Calculated properties

1. Ti4Pd3Si4 (space group Pm): r²SCAN mass per unit volume 6.06 g/cc, energy above the convex hull of competing phases 151 meV/atom, cohesive energy E_c 5.22 eV per atom, D(E_F) 0.38 per eV per atom